## NiLa₃N in Pnma
DFT (r2SCAN) results
unit cell volume: 473.8 Å³
number of formula units Z: 4

## La₂GeMoO₈ in I4̄
SevenNet-0 (machine-learned potential) results
unit cell volume (Z = 2): 335.8 Å³
volume per atom: 13.99 Å³